Computed values

[r2SCAN+rVV10] BaCoGe in P4/nmm: plasma frequency ω_p = 2.20 eV, root-mean-square Fermi velocity = 3.26 ×10⁵ m/s, product of electrical resistivity ρ and carrier mean free path λ = 35.3 ×10⁻¹⁶ Ω m², min. plasma freq. = 1.21 eV, largest intraband plasma frequency = 2.55 eV, best-axis ρλ = 27.1 ×10⁻¹⁶ Ω m²
[DFT-r2SCAN] Ti4Rh4Pt5 in I4/m: atomic volume = 14.8 Å3/atom
[r2SCAN+rVV10] Ba2CdBr6 in P21/c: phonon contribution to the Helmholtz free energy (T = 50 K) = 15 meV/atom, phonon contribution to the Helmholtz free energy (T = 100 K) = 7 meV/atom, phonon contribution to the Helmholtz free energy (T = 200 K) = -25 meV/atom, phonon contribution to the Helmholtz free energy (T = 298 K) = -70 meV/atom, phonon contribution to the Helmholtz free energy (T = 600 K) = -250 meV/atom, phonon contribution to the Helmholtz free energy (T = 1000 K) = -549 meV/atom
[DFT-HSE06] malayaite (CaSnSiO5), (110) slab, outermost layer O, subsurface CaSiO, from the bulk band edges: surface ionisation energy = 8.52 eV
[LDA (VWN)] ZrPd5Ag2 in I4/mmm: DOS near E_F (about ±0.2 eV) = 0.338 states/eV per atom
[r2SCAN+rVV10 with HSE06 band edges] Ag2F(10-10) on ZnGa2O4(100) (remark: this method failed a lab check: a barrier's change between two metals on one substrate): n-type barrier height = 2.04 eV, p-type barrier height = 2.38 eV
[r2SCAN with HSE06 band edges] ε-Bi2O3 in Pccn, Sn on Bi's site, in the growth that favours it most: defect formation energy E^f for a mid-gap Fermi level = 1.45 eV
[PBEsol+SOC] Mn2Fe5Al in I4/mmm, (100) slab, film 3.9 angstroms in thickness (remark: doubtful): DOS near E_F (about ±0.2 eV) = 1.199 states/eV per atom, highest spin magnetic moment among all atomic sites = 2.498 Bohr magnetons, magnitude of the largest atomic orbital magnetic moment = 0.061 Bohr magnetons
[r2SCAN with HSE06 band edges] CaTiTeO6 in P312, antisite titanium on the calcium sublattice, at the chemical potential limit most favorable to the defect: defect formation energy ΔH_D,q (q = +2, E_F = E_V) = -2.50 eV, defect formation energy ΔH_D,q (q = 0, E_F = E_V) = 3.80 eV
[r2SCAN+rVV10] Cs2Rb2ZnAs2 in R-3m, for T = 300 K: a-axis lattice thermal conductivity = 0.78 W/m·K, lattice thermal conductivity along [010] = 0.78 W/m·K, phonon thermal conductivity parallel to c = 0.57 W/m·K
[r2SCAN+rVV10] amorphous La78Ti22 oxide (remark: a learned potential made the glass): gravimetric density = 5.826 g cm⁻³, Young modulus = 85.723 GPa, average cation coordination number = 6.355, average nearest-neighbor bond length = 2.372 Å, energy of formation ΔE_f = -3.661 eV per atom
[r2SCAN and r2SCAN+rVV10] MgGaAlTe3Se in P1: high-frequency dielectric constant = 6.72, ionic contribution to the dielectric constant = 2.54, optical index n = 2.59, birefringence Δn = 0.087, sub-gap reflectivity R = 0.196, α_el = 33.2 Å³ per formula unit
[r2SCAN+U shifted to the HSE06 gap] SrFe(AsO4)2 in C2/m: n (λ = 589 nm, E at 6° to b) = 2.28, refractive index at 589 nm at 29° to the c axis = 2.61, refractive index at 589 nm for light polarized at 33° to a = 2.77
[HSEsol] Cs12Pb11CuBr24Cl12 in P-1: volumetric mass density = 4.86 g cm⁻³, decomposition energy (negative if stable) = 17 meV/atom
[r2SCAN+rVV10] BaAg2GeSe2S2 in C2: average vibrational frequency of the silver atoms = 72 cm^-1, average vibrational frequency of the barium atoms = 80 cm^-1, average vibrational frequency of the germanium atoms = 207 cm^-1, average vibrational frequency of the selenium atoms = 140 cm^-1, average vibrational frequency of the sulfur atoms = 230 cm^-1
[DFT-r2SCAN] Ca3Pd2Au2 in C2/m: g(E_F) = 0.39 per eV per atom